SrRuCuZn (R3m) | DFT-HSE06 | bulk elastic modulus 63 GPa
trigonal Bi2Mg4O9 (P-3c1) | DFT-r2SCAN | bulk elastic modulus 141 GPa